DFT results

With HSE, we obtain for NbIr4Al in #216 a volume of the unit cell of 375.9 Å³ and a number of formula units Z of 4.
With GGA-PBEsol, we obtain for WPdSi in #62 a cell volume of 169.1 Å³, a number of atoms in the cell of 12 and a volume per atom of 14.09 Å³.